First-principles data

| Compound | Space group | Functional | Isobaric heat capacity Cp at 300 K (PBEsol) [J/(mol K)] |
|---|---|---|---|
| Rb3Lu3Te2S4 | P-3m1 | PBEsol, quasi-harmonic to first order, at constant pressure | 293 |